At the r²SCAN level, CaPt3In2 in P6/mmm, #191 shows an avg. Bader vol. (Ca) of 14.9 Å³, an avg. Bader vol. (Pt) of 24.1 Å³ and an avg. Bader vol. (In) of 17.3 Å³.